compound & symmetry & case & method & remark & result \\
\hline
La5RuTe4 & I4/m & - & r2SCAN+rVV10 & - & states at the Fermi level per eV per atom of its element (La 5d) 1.20; states at the Fermi level per eV per atom of its element (La 4f) 0.15; states at the Fermi level per eV per atom of its element (Ru 4d) 0.41; states at the Fermi level per eV per atom of its element (Te 5s) 0.005; states at the Fermi level per eV per atom of its element (Te 5p) 0.096 \\
Nb2RuCu3 & P63/mmc & on the lattice of Nb2RuAl3 & PET-OMat-S (machine-learned potential) & - & bulk modulus 110 GPa \\
Hf3 O8 Rb2 & P2$_{1}$/m & - & HSE06 & - & volume 15.6 Å³/atom \\
Tl3Sc(PO4)2 & P-3m1 & - & r2SCAN & - & electrons per atom (filled shells, Tl 6s) 1.8; band centre from the valence band top (filled shells, Tl 6s) -2.59 eV; electrons per atom (filled shells, Tl 6p) 0.6; band centre from the valence band top (filled shells, Tl 6p) -3.16 eV; electrons per atom (filled shells, Sc 3d) 1.2; band centre from the valence band top (filled shells, Sc 3d) -3.62 eV \\
Cl6 I1 Li1 & C2/m & - & r2SCAN+rVV10 shifted to the HSE06 gap & - & refractive index at 589 nm (along b) 2.53; refractive index at 589 nm (nearly perpendicular to the bc plane) 2.56; refractive index at 589 nm (at 3° from c) 2.60 \\
Co2 S3 Se3 V2 & Pm & 1 + 1 superlattice & r2SCAN & - & formation energy -0.69 eV/atom \\
Pd2Sn3 & P63/mmc & -1.5% biaxial strain in the (10-10) plane & BLYP & - & theoretical band gap 0.00 eV \\
1L-BiClTe/1L-PtSe$_{2}$ & - & - & r2SCAN+rVV10 with HSE06 band edges & this method failed a lab check: barrier for holes & hole barrier from the lower sheet into the upper 0.165 eV \\
C14H17N3O4 & P-1 & - & r2SCAN+rVV10 & - & mean Bader charge (C) 0.29 e; mean Bader charge (H) 0.23 e; mean Bader charge (O) -1.23 e; mean Bader charge (N) -1.00 e \\
W2Co3Al & P4/mmm & on the lattice of Ti2Co3Al & PBEsol+SOC & - & theoretical band gap 0.00 eV \\
Ga2 Mn1 Pd1 & P4/mmm & (110) facet, 3.9 Å film & HSE06 & - & work function 4.43 eV \\
cubic PtRb2Cl6 & Fm-3m, No. 225 & Rb self-interstitial & r2SCAN+rVV10 with HSE06 band edges & further charges may be stable & unpaired electrons (charge +1) 0.00; unpaired electrons (charge 0) 1 \\
CuAu-type InGaAs$_{2}$ & - & nearest-neighbor S$_{\mathrm{As}}$–Sn$_{\mathrm{In}}$ pair, an ordered alloy & r2SCAN & - & lowest energy found relative to the nearest pair (charge +2, 4.8 Å apart) -0.35 eV; lowest energy found relative to the nearest pair (charge +2, 4.91 Å apart) -0.36 eV \\
Na3NiOs2O9 & P-3m1 & - & r2SCAN+U & - & formation energy -1.45 eV/atom \\
Cd1 O4 Sc2 & R3m & on the lattice of Sc2ZnO4 & r2SCAN & - & lowest optical phonon at the zone centre (negative if imaginary) 35.86 cm⁻¹; mean electronic relative permittivity 4.317; long-wavelength refractive index (mean over directions) 2.078; birefringence (extraordinary less ordinary index) 0.005 \\
Ca2Ni3Ge & R-3m & - & r2SCAN & - & resistivity times mean free path along worst axis 17.8 ×10⁻¹⁶ Ω m² \\